Calculated properties

Formula, Symmetry, System, Method, Result
Nb₃Ni₂, I4/mmm, on the lattice of Nb3Pd2, DFT (PBEsol), softest optical mode frequency at q = 0 (negative if unstable) 84.07 cm-1
BaCu₂HfS₄, I222, -, DFT (PBEsol), softest optical mode frequency at q = 0 (negative if unstable) -29.28 cm-1; ⟨ε∞⟩ 7.238; long-wavelength index of refraction (isotropic average) 2.690
MAX-phase Nb₂GaC, -, +2.4% biaxial strain in the (11-20) plane, r2SCAN meta-GGA, softest optical mode frequency at q = 0 (negative if unstable) 75.54 cm-1
ZnSe, R3m, "+2% biaxial strain in the (0001) plane, other dimensions held", PET-OMat-S (machine-learned potential), softest optical mode frequency at q = 0 (negative if unstable) 44.05 cm-1
tetragonal KNbO₃, -, -, r2SCAN meta-GGA, softest optical mode frequency at q = 0 (negative if unstable) -122.0 cm-1
TaP, I4₁md, +1.6% biaxial strain in the (001) plane, DFT-LDA, softest optical mode frequency at q = 0 (negative if unstable) 142.4 cm-1
LaNiBi, P6₃/mmc, -, HSE06 hybrid DFT, softest optical mode frequency at q = 0 (negative if unstable) -35.24 cm-1
Zr₃C₂Si, P6₃/mmc, -, HSE03, softest optical mode frequency at q = 0 (negative if unstable) 67.00 cm-1